[DFT (r2SCAN)] Os2BeB2 (Immm): unit-cell volume = 94.20 Å³, number of formula units Z = 2
[r²SCAN+rVV10] La4SiBiTe2 (P2/m): unit-cell volume = 270.1 Å³, number of formula units Z = 1, volume per atom = 33.76 Å³
[DFT (r2SCAN)] TaPt2 (Cmcm): unit-cell volume = 193.4 Å³, number of atoms in the cell = 12, volume per atom = 16.11 Å³
[r²SCAN+U] Ca2MnTiO6 (P21/c): unit-cell volume = 214.6 Å³, number of atoms in the cell = 20